crystal & space group & functional & result \\
\hline
SrPdAl & Pnma, #62 & DFT (r2SCAN) & mean Bader basin volume (Sr) 19.4 Å³; mean Bader basin volume (Pd) 33.1 Å³; mean Bader basin volume (Al) 16.7 Å³ \\
Ag$_{2}$Cu$_{2}$TiS$_{4}$ & I$\bar{4}$2m, #121 & hybrid DFT (HSE06) & computed smallest direct gap 2.845 eV \\
V2O3(OH)2 & C2/m & r2SCAN+U+rVV10 & nearest neighbours (O–H) 1.00 Å; nearest neighbours (V–O) 1.78 Å \\
ReIr & P$\bar{6}$m2, #187 & DFT (r2SCAN) & net magnetic moment 0.00 μB per atom \\
NaSrFeF6 & P212121 & r2SCAN+U & rms displacement at 298 K (Na, a) 0.120 Å; rms displacement at 298 K (Na, b) 0.127 Å; rms displacement at 298 K (Na, c) 0.121 Å; rms displacement at 298 K (Sr, a) 0.097 Å; rms displacement at 298 K (Sr, b) 0.123 Å; rms displacement at 298 K (Sr, c) 0.105 Å \\
LaMg11Rh & C2/m & DFT (r2SCAN) & volume 22.6 Å³ per atom \\
NaLi$_{2}$VSe$_{4}$ & I$\bar{4}$2m, #121 & r2SCAN+rVV10 & nearest neighbours (V–Se) 2.28 Å; nearest neighbours (Li–Se) 2.55 Å; nearest neighbours (Na–Se) 2.94 Å \\
hexagonal Mg$_{3}$BN$_{3}$ (10$\bar{1}$0)/cubic ZrO$_{2}$ (110) interface & - & r2SCAN+rVV10 & work of separation 1.99 J/m²; shortest distance across 1.99 Å; interface dipole -0.34 eV \\